Computed values

YZr₂N₃ in I4/mmm by PBEsol -> electron-phonon-coupling-weighted log-average phonon energy 32.1 meV, λ_L (clean limit) 39 nm, ξ_0 (clean limit) 150 nm, superconducting gap variation over the Fermi surface 34 %, twice the first moment of the Eliashberg function α²F(ω) 937 meV²
Ba₂V₅As₅ in I4/m by PBEsol -> electron-phonon-coupling-weighted log-average phonon energy 15.9 meV, λ_L (clean limit) 84 nm, ξ_0 (clean limit) 620 nm, twice the first moment of the Eliashberg function α²F(ω) 194 meV²